{"compound": "Pd2PtLi", "space_group": "No. 65", "method": "DFT (PBEsol)", "cell volume V (Z = 2) [Å³]": 111.2}
{"compound": "zircon-type CrYO4", "method": "DFT (r2SCAN)", "unit cell volume [Å³]": 316.1, "number of atoms in the cell": 24}
{"compound": "InGa2As3", "space_group": "P63mc", "method": "SevenNet-l3i5+D3(BJ) (machine-learned potential)", "unit cell volume (12 atoms) [Å³]": 297.7}
{"compound": "CsBC7", "space_group": "No. 38", "method": "DFT (PBEsol)", "unit cell volume [Å³]": 262.7, "number of atoms in the cell": 18, "volume per atom [Å³]": 14.60}
{"compound": "CoPt2Ni8", "space_group": "C2/m", "method": "DFT (PBEsol)", "unit cell volume [Å³]": 249.6, "number of formula units Z": 2}
{"compound": "InY3Li4S8", "space_group": "No. 166", "method": "DFT (r2SCAN)", "conventional cell volume (hexagonal axes, Z = 3) [Å³]": 961.4}
{"compound": "PtLa4SeS2", "space_group": "No. 65", "method": "PET-MAD-S 1.6 (machine-learned potential)", "unit cell volume (16 atoms) [Å³]": 432.7}
{"compound": "PbTi2N", "space_group": "No. 166", "method": "hybrid DFT (HSE06)", "unit cell volume (hexagonal axes, Z = 3) [Å³]": 181.6, "volume per atom [Å³]": 15.13}
{"compound": "La4B2N5", "space_group": "No. 12", "method": "DFT (PBEsol)", "cell volume (22 atoms) [Å³]": 320.6}
{"compound": "Cu2LiNaO2", "space_group": "No. 71", "method": "DFT (r2SCAN)", "volume of the conventional unit cell [Å³]": 320.1, "number of formula units Z": 4, "volume per atom [Å³]": 13.34}
{"compound": "PtMo3S7Te", "space_group": "No. 156", "method": "HSE06+D3(BJ)", "volume of the unit cell (12 atoms) [Å³]": 212.1}
{"compound": "Cd2SSe", "space_group": "No. 160", "method": "DFT (PBEsol)", "volume of the unit cell (hexagonal axes) [Å³]": 317.7, "number of formula units Z": 3}